{"formula": "SrPd2Ga3", "sg": "P6/mmm, no. 191", "xc": "r2SCAN", "density of states within about 0.4 eV of the Fermi level [states/eV per atom]": 0.452}
{"formula": "L12 Pd3Cu", "xc": "vdW-DF2", "lowest optical phonon at the zone centre (negative if imaginary) [cm⁻¹]": 116.6}
{"formula": "Ba3Pt8In", "sg": "R3m, no. 160", "xc": "r2SCAN", "formation energy [eV per atom]": -0.75}
{"formula": "ordered Rb0.4K0.6Br", "sg": "C2/m, no. 12", "xc": "r2SCAN+rVV10", "calculated least direct gap [eV]": 4.56}